Computed values

formula  space group  case  functional  remark  result
IrMo₅Nb₆  Immm  -  PBEsol+DMFT at 600 K with a fixed double counting  -  DMFT magnetic-ion character of the band-edge states (lesser of the two edge values, 0 if there is no gap or a broad band defines it) 0.00 %
Br₂Cl₄K₂Pa  I4/mmm  -  r²SCAN+rVV10  -  average volume per atom 31.7 A^3/atom
Hf5Zr3Pt2Cu2  Cm  at 1.5 GPa  SG4  -  calculated band-gap energy 0.00 eV
O₄VZr(112)  I4₁/a  O-terminated, with 2 O beneath, from the bulk band edges  r²SCAN+U  -  surface electron affinity χ 5.15 eV
Al₃Mo₂  I4/mmm  -2.4% biaxial strain parallel to (001)  PET-MAD-S 1.6 (machine-learned potential)  -  elastic strain energy 14.36 meV atom⁻¹; average of the two in-plane principal stresses (tension taken as positive) -5.870 GPa
LaBiAl2O6  Imm2  at 300 K  r²SCAN  -  lattice thermal conductivity along the a axis 4.5 W/(m·K); lattice thermal conductivity along [010] 4.0 W/(m·K); κL,c 4.4 W/(m·K)
NiScZn  Cmcm  -  r²SCAN  -  300 K resistivity of 8-nm-wide square nanowires calculated with the r²SCAN functional 21.1 μΩ cm
Cs2PdI6  Fm-3m  electrons  r²SCAN+SOC  The undoped crystal's own electrons and holes change the coefficient by 10 μV/K or more up to 10¹⁹ per cm³ at 300 K, up to 10²⁰ at 600 K and up to 10²⁰ at 900 K, and the second set's often at heavier doping and lower temperature too. Those values hang on the gap, and on giving electrons and holes the same relaxation time. r2SCAN usually makes a gap too narrow. HSE06 gives these bands a gap of 0.40 eV  thermopower S with 1e+18 carriers/cm³ at 600 K -70 μV K⁻¹; thermopower S with 1e+19 carriers/cm³ at 600 K -77 μV K⁻¹; thermopower S with 1e+20 carriers/cm³ at 600 K -117 μV K⁻¹; thermopower S with 1e+21 carriers/cm³ at 600 K -44 μV K⁻¹